Calculations on La4Bi2AsTe [P2/m] with r2SCAN+rVV10 yield a B_0 of 60 GPa.

With r²SCAN, we obtain for Nb3MnFe2 [P4/mmm] a reflectance at 589 nm of 58.57 % and a real part of the complex refractive index at 193 nm of 0.875.

With HSE06+D3(BJ), we obtain for C2H3AuClN [P2_1/m] (at 2 GPa) a calculated electronic band gap of 4.1 eV.

With r2SCAN+rVV10, we obtain for the 121Sb Mössbauer spectrum of CaZrSb2 [R-3m] an antimony isomer shift referenced to InSb of 1.17 mm/s, a Sb quadrupole coupling constant of 1.50 mm/s, a V_zz(Sb) of -3.42 ×10²¹ V/m² and a quadrupole asymmetry parameter for antimony of 0.00.

Calculations on BaIn2Sn3 [C2/m] with r²SCAN yield a volume per atom of 30 A^3/atom.

Calculations on CuSiF6·4H2O [P2_1/c] with r2SCAN+U+rVV10 yield an average atomic basin volume of copper from Bader analysis of 9.2 Å^3, an average atomic basin volume of hydrogen from Bader analysis of 1.6 Å^3, an average atomic basin volume of silicon from Bader analysis of 2.3 Å^3, an average atomic basin volume of oxygen from Bader analysis of 15.5 Å^3 and an average atomic basin volume of fluorine from Bader analysis of 13.6 Å^3.

Calculations on the (101) surface of Sr4Bi2O [I4/mmm] (ending in SrO over Sr, from the bulk band edges) with r2SCAN+rVV10 yield a surface electron affinity χ of 1.1 eV.

With r²SCAN, we obtain for K2PdPo2 [Immm] a band gap E_g neglecting spin-orbit coupling (r2SCAN) of 0.12 eV.

With rVV10, we obtain for SnReS4 [Cm] a lowest optical phonon frequency at Γ (imaginary shown as negative) of 64.38 cm-1.

With GGA-PBEsol, we obtain for Sc2Rh6B [Fm-3m] a density of states within about 0.2 eV of the Fermi energy of 0.605 states/eV per atom, an isotropic shear modulus μ (Hill approximation) of 103.5 GPa, a Hill-averaged Young's modulus of 268.5 GPa, an elastic stiffness c11 of 339.9 GPa, an elastic stiffness c12 of 161.0 GPa and an elastic stiffness c44 of 114.1 GPa.

With r2SCAN+rVV10, we obtain for a neutral Zn vacancy in Zn4TeSe3 [R3m] (site 3a at 0 0 0, Zn-rich) an E_f (unrelaxed) of 2.30 eV and a Δμ_tot of 0.0 μB.

Calculations on Sr2Ca6Mn7TiO24 [P1] with r2SCAN+U yield a volume magnetization μ_0M of 0.082 T.

With r²SCAN, we obtain for CsLiAc2O4 [Cmcm] a volume per atom of 19 A^3/atom.

With r2SCAN+rVV10, we obtain for C36H20Fe4O12P2S2 [P-1] an average Bader charge of Fe of 0.71 e, an average Bader charge of H of 0.07 e, an average Bader charge of C of 0.24 e, an average Bader charge of P of 1.10 e, an average Bader charge of O of -1.20 e and an average Bader charge of S of -0.30 e.

With r²SCAN, we obtain for NaLi2As [Pnma] a calculated electronic band gap of 1.2 eV.

Calculations on β-Li2Te2O5 with r²SCAN yield a heat of formation of -1.5 eV/atom.